Computed values

Compound	Space group	Theory	Result
CsRhS2	R-3m	DFT (LDA)	volume of the conventional unit cell (hexagonal axes, 12 atoms) 251.0 Å³; volume per atom 20.91 Å³
LiTlO2	#10	DFT (r2SCAN)	volume of the conventional unit cell 104.6 Å³; number of atoms in the cell 8